Computed values

crystal, theory, remark, result
"BaSn₀.₂₅Hf₀.₇₅O₃–Bi₀.₅La₀.₅YO₃ heterointerface, strained to BaSnO₃ (001)", a dielectric-dependent hybrid with spin–orbit coupling, -, hole barrier from the first layer into the second -1.515 eV; calculated first layer's gap 6.040 eV; calculated second layer's gap 4.029 eV
"β-In₀.₅Al₁.₅O₃–β-Al₀.₅In₀.₂₅Ga₁.₂₅O₃ heterointerface, strained to β-Al₀.₅Ga₁.₅O₃ (010)", a dielectric-dependent hybrid with spin–orbit coupling, this method failed a lab check: barrier for holes, hole barrier from the first layer into the second -0.378 eV
"β-Al₀.₂₅In₀.₅Ga₁.₂₅O₃–β-Ga₁.₅Al₀.₅O₃ heterointerface, strained to β-Al₁.₂₅In₀.₅Ga₀.₂₅O₃ (2̄01)", a dielectric-dependent hybrid with spin–orbit coupling, this method failed a lab check: barrier for holes, hole barrier from the first layer into the second 0.324 eV
"gallium nitride–Ga₀.₅₆₂₅Al₀.₄₃₇₅N heterointerface, strained to AlN (0001)", HSE06 with spin–orbit coupling, this method failed a lab check: barrier for holes, hole barrier from the first layer into the second 0.416 eV
"Pb0.5Sr0.5GeO3–lanthanum aluminate heterointerface, strained to Pb0.5Sr0.5GeO3 (001)", a dielectric-dependent hybrid with spin–orbit coupling, -, hole barrier from the first layer into the second 0.775 eV; calculated first layer's gap 1.28 eV; calculated second layer's gap 5.58 eV
"zinc oxide–Zn0.75Cd0.25O heterointerface, strained to Zn0.75Cd0.25O (101̄0)", HSE06 with spin–orbit coupling, this method failed a lab check: barrier for holes, hole barrier from the first layer into the second -0.0319 eV
In0.1875Al0.8125As0.625P0.375/Cd0.3125Mg0.6875S on Ge(110), HSE06 with spin–orbit coupling, -, hole barrier from the first layer into the second 1.696 eV; calculated first layer's gap 1.998 eV; calculated second layer's gap 3.523 eV
"Zn0.9375Mg0.0625O–Zn0.75Mg0.25O heterointerface, strained to Zn0.9375Mg0.0625O (0001)", HSE06 with spin–orbit coupling, this method failed a lab check: barrier for holes, hole barrier from the first layer into the second 0.169 eV
"potassium tantalate–Pb₀.₅Ba₀.₅TiO₃ heterointerface, strained to SrTiO₃ (001)", a dielectric-dependent hybrid with spin–orbit coupling, -, hole barrier from the first layer into the second -1.270 eV; calculated first layer's gap 3.854 eV; calculated second layer's gap 2.465 eV
"Ag₀.₅K₀.₅NbO₃–lanthanum aluminate heterointerface, strained to NdGaO₃ (001)", a dielectric-dependent hybrid with spin–orbit coupling, -, hole barrier from the first layer into the second 0.613 eV; calculated first layer's gap 2.433 eV; calculated second layer's gap 5.436 eV
"silver niobate–lanthanum scandate heterointerface, strained to PbHf₀.₇₅Ge₀.₂₅O₃ (001)", a dielectric-dependent hybrid with spin–orbit coupling, -, hole barrier from the first layer into the second 0.892 eV; calculated first layer's gap 2.20 eV; calculated second layer's gap 6.18 eV
β-Al0.75In0.25GaO3/β-Ga2O3 on β-Al0.75In0.25GaO3(001), a dielectric-dependent hybrid with spin–orbit coupling, this method failed a lab check: barrier for holes, hole barrier from the first layer into the second -0.0292 eV
"Mg₀.₀₆₂₅Cd₀.₁₂₅Zn₀.₈₁₂₅O–zinc oxide heterointerface, strained to ZnO (101̄0)", HSE06 with spin–orbit coupling, this method failed a lab check: barrier for holes, hole barrier from the first layer into the second 0.029 eV
"PbTi0.75Hf0.25O3–potassium tantalate heterointerface, strained to PbTi0.75Hf0.25O3 (001)", a dielectric-dependent hybrid with spin–orbit coupling, -, hole barrier from the first layer into the second 1.060 eV; calculated first layer's gap 2.509 eV; calculated second layer's gap 3.784 eV
"potassium niobate–Pb₀.₅Ba₀.₅TiO₃ heterointerface, strained to GdScO₃ (001)", a dielectric-dependent hybrid with spin–orbit coupling, -, hole barrier from the first layer into the second -0.766 eV; calculated first layer's gap 2.932 eV; calculated second layer's gap 2.549 eV
"KSb₀.₇₅Ta₀.₂₅O₃–yttrium scandate heterointerface, strained to YScO₃ (001)", a dielectric-dependent hybrid with spin–orbit coupling, -, hole barrier from the first layer into the second -0.675 eV; calculated first layer's gap 3.349 eV; calculated second layer's gap 6.718 eV
"gallium nitride–Al₀.₈₇₅In₀.₁₂₅N heterointerface, strained to ZnO (101̄0)", HSE06 with spin–orbit coupling, this method failed a lab check: barrier for holes, hole barrier from the first layer into the second 0.388 eV
"β-Ga₁.₅Al₀.₅O₃–β-AlGaO₃ heterointerface, strained to β-AlGaO₃ (2̄01)", a dielectric-dependent hybrid with spin–orbit coupling, this method failed a lab check: barrier for holes, hole barrier from the first layer into the second 0.167 eV
"β-Al₀.₂₅In₀.₂₅Ga₁.₅O₃–β-Al₀.₅In₀.₂₅Ga₁.₂₅O₃ heterointerface, strained to β-Al₀.₂₅In₀.₂₅Ga₁.₅O₃ (2̄01)", a dielectric-dependent hybrid with spin–orbit coupling, this method failed a lab check: barrier for holes, hole barrier from the first layer into the second -0.054 eV
"In₀.₆₈₇₅Ga₀.₃₁₂₅As₀.₂₅Sb₀.₇₅–InSb₀.₃₇₅As₀.₆₂₅ heterointerface, strained to In₀.₁₈₇₅Al₀.₈₁₂₅Sb (001)", HSE06 with spin–orbit coupling, a layer has next to no gap, hole barrier from the first layer into the second 0.212 eV
"Al₀.₅₆₂₅Ga₀.₄₃₇₅As₀.₈₁₂₅P₀.₁₈₇₅–AlSb₀.₁₈₇₅P₀.₈₁₂₅ heterointerface, strained to GaAs (001)", HSE06 with spin–orbit coupling, -, hole barrier from the first layer into the second 0.065 eV; calculated first layer's gap 1.920 eV; calculated second layer's gap 1.522 eV
"gallium nitride–Al₀.₈₇₅In₀.₁₂₅N heterointerface, strained to GaN (0001)", HSE06 with spin–orbit coupling, this method failed a lab check: barrier for holes, hole barrier from the first layer into the second 0.464 eV
"sodium antimonate–silver tantalate heterointerface, strained to LaGaO₃ (001)", a dielectric-dependent hybrid with spin–orbit coupling, -, hole barrier from the first layer into the second -1.36 eV; calculated first layer's gap 3.39 eV; calculated second layer's gap 3.27 eV
In0.0625Al0.5625Ga0.375N/In0.125Al0.4375Ga0.4375N on GaN(0001), HSE06 with spin–orbit coupling, this method failed a lab check: barrier for holes, hole barrier from the first layer into the second -0.064 eV